Calculated properties

Tersoff (force field) run on GeSi7 (space group R3m) finished: unit-cell volume (hexagonal axes, 24 atoms) = 488.0 Å³